Simulation summary

With HSE06, we obtain for a Ga monovacancy neighboring a Ge-for-Ga substitution in beta-Ga₂O₃ (remark: the host may rearrange around Ge_Ga–v_Ga(+1); another spin is within 0.1 eV) a total magnetisation (charge state +1) of 3 μB.

With r²SCAN+U, we obtain for Cd₂NpMoO₈ (No. 65) an EFG Vzz (Cd) of 3.24 ×10²¹ V/m², an asymmetry parameter η of the Cd EFG tensor of 0.80, an EFG Vzz (Mo) of -20.9 ×10²¹ V/m², an asymmetry parameter η of the Mo EFG tensor of 0.36, a Mo quadrupolar coupling magnitude of 11.1 MHz and a max. NQR freq. (Mo) of 3.25 MHz.

With r2SCAN, we obtain for the (101) surface of Cu16AlB15Se32 (I-4) a surface energy γ of 0.45 J/m².

Calculations on Zn₂Hg₂SSeTe₂ (No. 42) with LDA yield a transverse wave speed cT in a polycrystalline solid of 1.690 km/s and a Debye temperature ΘD from the average sound velocity of 189.3 K.

Calculations on Mg4Pd3Cu (R-3m) with r2SCAN yield a total magnetic moment per atom of 0.00 μB per atom.

Calculations on Y₂InSe (No. 194) with r2SCAN yield a total magnetic moment per atom of 0.00 μB per atom.

Calculations on Cs₃RbCd₂H₈ (No. 164) with r2SCAN yield an energy above hull (E_hull) of 23 meV per atom, an E_coh per atom of 1.92 eV per atom and a density ρ of 3.61 g/cm³.

With r2SCAN, we obtain for V₁₂FeSn₃ (No. 47) a (ρλ)_max (worst transport axis) of 21.6 ×10⁻¹⁶ Ω m² and a spin polarization P of the electric current of -16 %.

Calculations on Sr₅MgO₆ (No. 12) with PBEsol yield a K0 of 97 GPa.

With r2SCAN, we obtain for Cs₂PuB₂O₇ (No. 15) an absolute value of the spin moment μS at the Pu site (SOC included) of 1.59 μB and a net spin moment with SOC of 1.89 μB per formula unit.

With r²SCAN with HSE06 band edges, we obtain for a Nb monovacancy in LaNb₇O₁₂ (No. 14) (site multiplicity 4, Wyckoff letter e, coordinates 0.16 0.13 0.62) a (-1/-2) level relative to the valence band maximum of 0.84 eV, a (-1/-2) level's depth below the conduction band minimum of 0.37 eV, a (-2/-3) level relative to the valence band maximum of 1.02 eV and a (-2/-3) level's depth below the conduction band minimum of 0.18 eV.

Calculations on InV₄Te₈ (No. 216) with r²SCAN+rVV10 yield an enthalpy of formation of -0.52 eV per atom.

Calculations on CaY₂Te₄ (No. 10) (temperature: 300) with Boltzmann equation in PET-MAD, on a structure that the potential relaxed and DFT didn't yield an average κL at 300 K (MLIP, BTE) of 2.70 W/m·K, a lattice contribution to the thermal conductivity at 300 K, maximum over all directions (Boltzmann transport, machine-learnt potential) of 3.51 W/m·K, a lattice thermal conductivity along the least conductive direction at 300 K (BTE, machine-learned potential) of 1.67 W/m·K, a max-to-min anisotropy ratio of the phonon thermal conductivity at 300 K from BTE calculations with a machine-learned force field of 2.10, a directionally averaged lattice thermal conductivity κL of the isotopically pure crystal at 300 K from the phonon BTE with an ML potential of 2.74 W/m·K and a mean ratio of phonon linewidth to phonon frequency at 300 K from the Boltzmann equation with MLIP force constants of 1.53 %.

With r2SCAN, we obtain for MnAl (No. 51) a real part of the relative permittivity at 633 nm of -3.9 and an ε2 at 633 nm of 24.

Calculations on CrRu3 (Pmm2) with r2SCAN yield a total magnetic moment per atom of 0.00 μB per atom.

With r2SCAN, we obtain for SrRhAuGa₂ (No. 129) an EFG Vzz (Sr) of -0.10 ×10²¹ V/m², an asymmetry parameter η of the Sr EFG tensor of 0.00, a Sr quadrupolar coupling magnitude of 0.739 MHz, a max. NQR freq. (Sr) of 0.123 MHz, an EFG Vzz (Rh) of 7.08 ×10²¹ V/m² and an asymmetry parameter η of the Rh EFG tensor of 0.00.